DFT results

[PBEsol+DMFT] FeCo2In4 (I4/mmm): electronic specific heat coefficient C_el/T = 28.434 mJ/(mol K²)
[PBEsol+DMFT] PtPd2Ni6 (C2/m): electronic specific heat coefficient C_el/T = 139.77 mJ/(mol K²)
[PBEsol+DMFT] orthorhombic NiZr3O (Cmcm): electronic specific heat coefficient C_el/T = 8.710 mJ/(mol K²)
[PBEsol+DMFT] MgTi2Pt4Zn (R-3m): electronic specific heat coefficient C_el/T = 15.296 mJ/(mol K²)
[PBEsol+DMFT] orthorhombic Mo2NbTa (Pmmm): electronic specific heat coefficient C_el/T = 6.148 mJ/(mol K²)
[PBEsol+DMFT] ScNbBi (I4/mmm), on the lattice of ScZrBi: electronic specific heat coefficient C_el/T = 5.946 mJ/(mol K²)
[PBEsol+DMFT] tetragonal Ag4Ti3 (I4/mmm): electronic specific heat coefficient C_el/T = 21.336 mJ/(mol K²)
[PBEsol+DMFT] monoclinic Al2Ga3InFe6 (Cm): electronic specific heat coefficient C_el/T = 256.7 mJ/(mol K²)